DFT results

We ran r²SCAN+rVV10 on CuIn5Se8 (P-42m) and found that its unit-cell volume is 384.6 Å³ and its number of atoms in the cell is 14.

We ran r2SCAN meta-GGA on As2CuGa3Te2 (P-4m2) and found that its unit-cell volume (Z = 1) is 199.7 Å³ and its volume per atom is 24.96 Å³.